First-principles data

K2Co3Se4 in Fmmm; r2SCAN shifted to the HSE06 gap; zero-frequency electronic refractive index 2.66; ε_∞ 7.07; refractive index at 589 nm 3.18; Δn(λ → ∞) 0.274; birefringence value (Δn) at λ = 589 nm 0.510; direct absorption onset at α = 1 μm⁻¹ 2.28 eV
TlAgPuCl5 in C2/c; r2SCAN+rVV10; computed smallest valence-to-conduction band separation at the same k-point 1.05 eV; computed E_g^SOC 0.90 eV
La2AgSi in P21/m; r²SCAN; elastic modulus c44 37.2 GPa; elastic modulus c55 14.4 GPa; elastic modulus c66 29.3 GPa; elastic modulus c15 -1.9 GPa; elastic modulus c25 2.2 GPa; elastic modulus c35 3.3 GPa
KHC5O4S2 in P21/c; r2SCAN+rVV10; CBM effective mass 3.80 m_0
TiRh2 in Cmmm; PET-OMAD-S (machine-learned potential); min. optical phonon freq. at Γ (imag. as negative) 107.0 cm⁻¹
AuInS in P21/c; r2SCAN+SOC (remark: The undoped crystal's own electrons and holes change the coefficient by 10 μV/K or more up to 10¹⁸ per cm³ at 900 K, and the second set's often at heavier doping and lower temperature too. Those values hang on the gap, and on giving electrons and holes the same relaxation time. r2SCAN usually makes a gap too narrow. HSE06 gives these bands a gap of 1.37 eV); σ/τ (undoped, best-conducting axis, 600 K) 0.00028 ×10¹⁸ per Ω m s; σ/τ (undoped, best-conducting axis, 900 K) 0.021 ×10¹⁸ per Ω m s; undoped electrical conductivity normalised by relaxation time τ (second principal axis, 600 K) 0.00018 ×10¹⁸ per Ω m s; undoped electrical conductivity normalised by relaxation time τ (second principal axis, 900 K) 0.015 ×10¹⁸ per Ω m s; σ_3/τ (undoped, 600 K) 0.00017 ×10¹⁸ per Ω m s; σ_3/τ (undoped, 900 K) 0.012 ×10¹⁸ per Ω m s
Y6C2PS3 in C2/m; r²SCAN (remark: metallic, and in good metals electrons carry most of the heat); bulk modulus divided by modulus of rigidity 1.39; P-wave velocity V_P 6.53 km/s; transverse elastic wave velocity v_t 3.96 km/s; Debye sound velocity v_D 4.37 km/s; θ_D 479 K; minimum lattice thermal conductivity 1.1 W/m·K
Ba2SrGe2 in R3; r²SCAN; D_calc 4.41 g/cc; ΔE vs. competing phases 89 meV atom⁻¹; E_coh 3.32 eV atom⁻¹; DOS at E_F 0.48 per eV per atom
Ta (110)/rock salt-structured CaO (001); r2SCAN+rVV10 (remark: this method failed a lab check: a work of adhesion's change between two substrates); W_sep 1.27 J/m^2; W_adh (upper limit 2 × metal surface energy) 1.27 J/m^2; equilibrium wetting angle θ_eq 124 °
wolframite InTaO4, -1% isotropic strain within the (001) plane; r²SCAN; CBM effective mass 1.09 m_0
YbZnIn in P63/mmc; r²SCAN; ħω_p (intraband, unscreened) 4.87 eV; minimum unscreened plasma energy over polarizations 4.10 eV; lowest bulk plasmon energy 6.34 eV; quasi-static Q_LSPR (−ε_1/ε_2) at 633 nm 0.42; solar energy absorption of an opaque layer 36 %; daylight transmittance of a 10 nm film 32 %
KAgMo6S6 in P-6; r²SCAN; total magnetic moment per atom 0.00 μ_B/atom